DFT results

formula; space group; method; remark; magnetic moment per formula unit [μB]
MnCrIr6Si8; R3; DFT-r2SCAN; another spin order may be lower; 3.22